Calculated properties

crystal, symmetry, method, result
hexagonal InNi2, "P6_3/mmc, hexagonal", MACE-MPA-0 (machine-learned potential), cell volume V 84.74 Å³; number of formula units Z 2; volume per atom 14.12 Å³
MgSeTe5Zn5, "P3m1, trigonal", r2SCAN meta-GGA, unit cell volume (12 atoms) 338.7 Å³
Mg3SbP, R3c, r2SCAN+rVV10, "cell volume V (hexagonal axes, 30 atoms) 696.3 Å³"
Hg8O2S3SeTe2, "Pmm2, orthorhombic", SevenNet-l3i5 (machine-learned potential), volume of the unit cell 431.9 Å³; number of formula units Z 1
TiO2, P42/nmc, r2SCAN meta-GGA, volume of the unit cell 59.03 Å³; number of atoms in the cell 6
Hg4Pb2SSe5, "P3m1, trigonal", SOGGA11, volume of the unit cell 422.1 Å³; number of formula units Z 1
CuRh, "P-6m2, hexagonal", r2SCAN meta-GGA, unit cell volume 25.92 Å³; number of atoms in the cell 2
face-centered cubic elemental lithium, -, vdW-DF2, unit cell volume (4 atoms) 76.62 Å³
MgZn6Ga2, Immm, r2SCAN meta-GGA, cell volume V (18 atoms) 291.8 Å³
GeSb4Se4, "P-3m1, trigonal", r2SCAN+D4, unit cell volume 503.1 Å³; number of formula units Z 2; volume per atom 27.95 Å³
ZrNb3C2N2, P4/mmm, GGA-PBEsol, unit cell volume (8 atoms) 88.89 Å³
HfZr3Mo2Si4, Amm2, r2SCAN meta-GGA, volume of the conventional unit cell 339.8 Å³; number of formula units Z 2; volume per atom 16.99 Å³
BaGeN2, "P4/nmm, tetragonal", HSE06 hybrid DFT, unit cell volume (Z = 2) 122.3 Å³; volume per atom 15.29 Å³
CoRuSi3V, "Pmm2, orthorhombic", PET-OMat-S (machine-learned potential), volume of the unit cell 85.50 Å³; number of formula units Z 1; volume per atom 14.25 Å³
rock-salt gallium monophosphide, "Fm-3m, cubic", GGA-PBEsol, unit-cell volume (8 atoms) 131.8 Å³; volume per atom 16.48 Å³
AlGaSb2, "R3m, rhombohedral", r2SCAN+rVV10, "volume of the unit cell (hexagonal axes, 12 atoms) 346.0 Å³"
NiSn, "Pm-3m, cubic", HISS, unit cell volume (Z = 1) 30.90 Å³
HSY, "P-6m2, hexagonal", r2SCANh, volume of the conventional unit cell 45.42 Å³; number of formula units Z 1
Sn2V, "I4/mcm, tetragonal", r2SCAN meta-GGA, conventional cell volume (Z = 4) 251.2 Å³; volume per atom 20.93 Å³
CsBiSTe, R3m, PET-OMat-S+D3(BJ) (machine-learned potential), unit-cell volume (hexagonal axes) 417.7 Å³; number of atoms in the cell 12; volume per atom 34.80 Å³
Al3Ni2Y, "P6/mmm, hexagonal", GGA-PBEsol, conventional cell volume (18 atoms) 279.6 Å³
CoNiSi2, "P4/mmm, tetragonal", PET-OMat-S (machine-learned potential), volume of the conventional unit cell (Z = 1) 43.78 Å³; volume per atom 10.95 Å³
Cu2Rb3Se8Ti3Tl, "R-3m, rhombohedral", r2SCAN meta-GGA, unit cell volume (hexagonal axes) 1246 Å³; number of atoms in the cell 51
AlCTaTi, "P6_3mc, hexagonal", r2SCAN meta-GGA, cell volume (Z = 2) 112.1 Å³